HfCo2Si2 [I4/mmm]; r²SCAN; CV,m at 50 K 19.0 J/(mol K); CV,m at 100 K 49.5 J/(mol K); CV,m at 200 K 88.5 J/(mol K); CV,m at 298 K 105.5 J/(mol K); CV,m at 600 K 119.5 J/(mol K); CV,m at 1000 K 122.5 J/(mol K)
VPt [P4/mmm], +4.5% biaxial strain in the (100) plane; PBEsol+DMFT; coefficient of the T-linear term in the electronic heat capacity 5.680 mJ/(mol K²)
ZnTa2O6 [Imm2]; r²SCAN; CV,m at 50 K 28.8 J/(mol K); CV,m at 100 K 73.8 J/(mol K); CV,m at 200 K 138.6 J/(mol K); CV,m at 298 K 171.9 J/(mol K); CV,m at 600 K 207.9 J/(mol K); CV,m at 1000 K 217.8 J/(mol K)
Pt3In2 with 5 of 12 Pt atoms replaced by Cu and 4 of 8 In atoms by Zn; r²SCAN (remark: it fails the test of stability); volumetric change from elements to compound 0.927 %; enthalpy of formation -0.370 eV/atom; reaction energy for formation from competing phases 0.097 eV/atom
TiSi2-type titanium digermanide (TiGe2), (001)-plane biaxial strain: -1%; PBEsol+DMFT; coefficient of the T-linear term in the electronic heat capacity 2.940 mJ/(mol K²)
AgAsS2 [R-3]; r²SCAN; CV,m at 50 K 37.6 J/(mol K); CV,m at 100 K 63.2 J/(mol K); CV,m at 200 K 85.2 J/(mol K); CV,m at 298 K 92.4 J/(mol K); CV,m at 600 K 97.6 J/(mol K); CV,m at 1000 K 99.2 J/(mol K)
CaIrAl5 [P4/mmm]; r²SCAN; energy above the convex hull 72 meV/atom; E_coh 4.41 eV per atom; N(EF) 0.28 per eV per atom; bare Sommerfeld coefficient 4.69 mJ/(mol K²); calculated density 4.79 g/cm³; formation energy per atom including spin-orbit coupling -0.529 eV per atom
Ba2Pd4BiAs3 [P-4m2]; r²SCAN; energy above the convex hull 46 meV/atom; E_coh 3.90 eV per atom; N(EF) 0.53 per eV per atom; bare Sommerfeld coefficient 12.5 mJ/(mol K²); calculated density 8.42 g/cm³; formation energy per atom including spin-orbit coupling -0.759 eV per atom
Sc6BiSb3As2 [C2/m]; r²SCAN; energy above the convex hull 32 meV/atom; E_coh 4.52 eV per atom; N(EF) 0.16 per eV per atom; bare Sommerfeld coefficient 4.4 mJ/(mol K²); calculated density 5.73 g/cm³; formation energy per atom including spin-orbit coupling -1.202 eV per atom
trimanganese carbide (Mn3C) [Pnma]; r²SCAN; heat capacity Cp at room temperature 88.4 J/(mol K); specific heat c at room temperature 0.499 J g⁻¹ K⁻¹; electronic part of the specific heat 1.6 J/(mol K); vs experimental value: heat capacity 93.43 J/(mol K) (298.15 K)
Ta4VW [Pmmm], superlattice with 1/1 periodicity; PBEsol+DMFT; coefficient of the T-linear term in the electronic heat capacity 21.102 mJ/(mol K²)
Sr4As2O [I4/mmm], element: O; r2SCAN, harmonic, at constant volume; r2SCAN harmonic phonon heat capacity at 298 K 165.9 J/(mol K)
a-Al–La–Mg–O (16.4 at.% Al, 15.5 at.% La, 10.1 at.% Mg and 58 at.% O); r2SCAN+rVV10 (remark: a learned potential made the glass); phonon contribution to the entropy at room temperature 2.33 k_B per atom; zero-point vibrational energy 70.8 meV/atom
LaLuNi6Cu4 [P6/mmm]; PBEsol+DMFT; coefficient of the T-linear term in the electronic heat capacity 26.20 mJ/(mol K²)
CuZn2GaTe4 [I-42m]; r2SCAN+rVV10; CV,m at 50 K 80.8 J/(mol K); CV,m at 100 K 146.4 J/(mol K); CV,m at 200 K 183.2 J/(mol K); CV,m at 298 K 192.0 J/(mol K); CV,m at 600 K 197.6 J/(mol K); CV,m at 1000 K 199.2 J/(mol K)
Ta2Ru3In [P4/mmm]; r²SCAN; energy above the convex hull 33 meV/atom; E_coh 6.60 eV per atom; N(EF) 0.49 per eV per atom; bare Sommerfeld coefficient 6.96 mJ/(mol K²); calculated density 13.51 g/cm³; formation energy per atom including spin-orbit coupling -0.405 eV per atom
Lu2FeCo3 [P4332]; r2SCAN, quasi-harmonic to first order, at constant pressure, with the electrons' part, if any; CP (r²SCAN, T = 300 K) 148.2 J/(mol K)
Mn2Fe3Zn [P4/mmm]; r²SCAN; energy above the convex hull 132 meV/atom; E_coh 3.57 eV per atom; N(EF) 0.45 per eV per atom; bare Sommerfeld coefficient 6.42 mJ/(mol K²); calculated density 7.38 g/cm³
Li2B6O9F2 [Cc]; r²SCAN; 50 K vibrational entropy 23 J/(mol K); 100 K vibrational entropy 68 J/(mol K); 200 K vibrational entropy 163 J/(mol K); 298 K vibrational entropy 253 J/(mol K); 600 K vibrational entropy 475 J/(mol K); 1000 K vibrational entropy 684 J/(mol K)
MgCoIrSn [F-43m], (110)-plane biaxial strain: -3%; PBEsol+DMFT; coefficient of the T-linear term in the electronic heat capacity 10.600 mJ/(mol K²)
Y3Fe2Al3O12 garnet; r2SCAN+U; 50 K vibrational entropy 10 J/(mol K); 100 K vibrational entropy 58 J/(mol K); 200 K vibrational entropy 192 J/(mol K); 298 K vibrational entropy 320 J/(mol K); 600 K vibrational entropy 612 J/(mol K); 1000 K vibrational entropy 852 J/(mol K)
CuFe5Se8 [F-43m]; PBEsol+DMFT; coefficient of the T-linear term in the electronic heat capacity 63.84 mJ/(mol K²)
AuZn3 (Zn → Pb substitution at 2 of 24 Zn sites); r²SCAN (remark: it fails the test of stability); volumetric change from elements to compound 0.650 %; enthalpy of formation -0.109 eV/atom; reaction energy for formation from competing phases 0.062 eV/atom
Ti2Ni5Pd [I4/mmm]; PBEsol+DMFT; coefficient of the T-linear term in the electronic heat capacity 7.136 mJ/(mol K²)
Ni5Pt7 [P4/mmm]; PBEsol, harmonic, at constant volume; PBEsol harmonic phonon heat capacity CV at 298 K 284 J/(mol K)
Rb3Ce3TiS8 [R-3m]; r2SCAN+rVV10; energy above the convex hull 67 meV/atom; E_coh 4.96 eV per atom; N(EF) 0.65 per eV per atom; bare Sommerfeld coefficient 22.9 mJ/(mol K²); calculated density 3.69 g/cm³
ZnScAlS4 [Imma]; r²SCAN; CV,m at 50 K 27.3 J/(mol K); CV,m at 100 K 78.4 J/(mol K); CV,m at 200 K 135.8 J/(mol K); CV,m at 298 K 154.7 J/(mol K); CV,m at 600 K 169.4 J/(mol K); CV,m at 1000 K 172.9 J/(mol K)
Sc2Pt9Bi [P4/mmm]; r²SCAN; energy above the convex hull 39 meV/atom; E_coh 5.88 eV per atom; N(EF) 0.51 per eV per atom; bare Sommerfeld coefficient 14.5 mJ/(mol K²); calculated density 17.37 g/cm³; formation energy per atom including spin-orbit coupling -0.701 eV per atom
amorphous NiFeHf alloy (atomic ratio Ni:Fe:Hf = 49:40:11); r²SCAN (remark: a learned potential made the glass); phonon contribution to the entropy at room temperature 3.86 k_B per atom; zero-point vibrational energy 33.5 meV/atom
Ba3Al3N5 [P-1]; r2SCAN, harmonic, at constant volume; r2SCAN harmonic phonon heat capacity at 298 K 210 J/(mol K)
tantalum monosulfide (TaS) [P-6m2]; r²SCAN; wavenumber of the lowest-lying optical phonon at the Brillouin zone centre (negative if imaginary) 339.1 cm⁻¹; directionally averaged linear coefficient of thermal expansion (CTE) at room temperature 8.658 10⁻⁶/K; in-plane (⊥ c) coefficient of linear thermal expansion at room temperature 3.976 10⁻⁶/K; linear thermal expansion coefficient parallel to the c axis at room temperature 18.02 10⁻⁶/K; Grüneisen parameter at room temperature 2.207; Cp at room temperature 46.10 J/(mol K)
Pd8Cu2In [C2/m]; r²SCAN; energy above the convex hull 12 meV/atom; E_coh 4.13 eV per atom; N(EF) 0.68 per eV per atom; bare Sommerfeld coefficient 17.7 mJ/(mol K²); calculated density 11.2 g/cm³